Simulation summary

Calculations on Ga3AlBe2O8 [Pm, monoclinic] with MACE-MPA-0 (machine-learned potential) yield a unit cell volume of 159.2 Å³, a number of atoms in the cell of 14 and a volume per atom of 11.37 Å³.